First-principles data

PBEsol run on BaSrAg2Sb2 [P-3m1, no. 164] finished: lowest optical phonon at the zone centre (negative if imaginary) = 42.68 cm⁻¹, mean linear thermal expansion coefficient at 300 K = 13.98 10⁻⁶/K, thermal expansion coefficient across the c axis at 300 K = 13.87 10⁻⁶/K, thermal expansion coefficient along the c axis at 300 K = 14.22 10⁻⁶/K, mean Grüneisen parameter at 300 K = 1.275, heat capacity at constant pressure at 300 K = 148.98 J/(mol K)
r2SCAN run on Ga4SiO8 [C2/m, no. 12] finished: isochoric heat capacity (50 K) = 21 J/(mol K), isochoric heat capacity (100 K) = 77 J/(mol K), isochoric heat capacity (200 K) = 169 J/(mol K), isochoric heat capacity (298 K) = 226 J/(mol K), isochoric heat capacity (600 K) = 291 J/(mol K), isochoric heat capacity (1000 K) = 312 J/(mol K)
PBEsol+DMFT run on LaNi2PN [Cmcm] finished: electronic heat capacity coefficient γ = 9.795 mJ/(mol K²)
PBEsol+DMFT run on 1T-titanium ditelluride (TiTe2) finished: electronic heat capacity coefficient γ = 3.816 mJ/(mol K²)
r2SCAN run on MgScNb2N4 [P2/m, no. 10] finished: energy above hull = 109 meV/atom, cohesive energy = 6.20 eV/atom, states at Fermi level = 0.39 per eV per atom, unenhanced Sommerfeld coefficient = 7.28 mJ/(mol K²), density = 6.06 g/cm³
PBEsol+DMFT run on MgIr8, (110)-oriented film, around 12 Å thick, {100} surface in the parent cubic setting, substitutional Ru on the outermost Ir sites finished: electronic heat capacity coefficient γ = 32.985 mJ/(mol K²)
PET-OMAD-S (machine-learned potential) run on defect zinc-blende Si3P4 finished: lowest optical phonon at the zone centre (negative if imaginary) = 148.2 cm⁻¹, mean linear thermal expansion coefficient at 300 K = 4.482 10⁻⁶/K, mean Grüneisen parameter at 300 K = 0.521, heat capacity at constant pressure at 300 K = 144.20 J/(mol K), entropy at 298.15 K = 148.75 J/(mol K)
r2SCAN run on silica (SiO2) [I-42d, no. 122] finished: vibrational entropy (50 K) = 3.0 J/(mol K), vibrational entropy (100 K) = 10.2 J/(mol K), vibrational entropy (200 K) = 26.4 J/(mol K), vibrational entropy (298 K) = 41.7 J/(mol K), vibrational entropy (600 K) = 79.2 J/(mol K), vibrational entropy (1000 K) = 113.1 J/(mol K) [experimental value: SiO2 (α-quartz, P3121): standard entropy 41.8 J/(mol K) (298.15 K)]
harmonic phonons (r2SCAN+U, with PBEsol+U's Born charges) run on Cu2PdO3 [Cccm, no. 66] finished: ratio of the lowest phonon gap's upper edge to its lower (1 if there is no gap) by r2SCAN+U = 1.02, zero-point energy by r2SCAN+U = 64.8 meV per atom, vibrational entropy at 298 K by r2SCAN+U = 118.8 J/(mol K), harmonic heat capacity at 298 K by r2SCAN+U = 115.2 J/(mol K)
r2SCAN run on Mg3Ag4In [P4/mmm, no. 123] finished: energy above hull = 1 meV/atom, cohesive energy = 2.56 eV/atom, states at Fermi level = 0.23 per eV per atom, unenhanced Sommerfeld coefficient = 4.40 mJ/(mol K²), density = 7.00 g/cm³
r2SCAN run on YMg2Al5 [I4/mmm, no. 139] finished: energy above hull = 74 meV/atom, cohesive energy = 3.36 eV/atom, states at Fermi level = 0.36 per eV per atom, unenhanced Sommerfeld coefficient = 6.80 mJ/(mol K²), density = 2.96 g/cm³
r2SCAN+rVV10, quasi-harmonic to first order, at constant pressure, with the electrons' part, if any run on AgSc2AsTe2 [R-3m, no. 166] finished: heat capacity at constant pressure at 300 K by r2SCAN = 147.6 J/(mol K)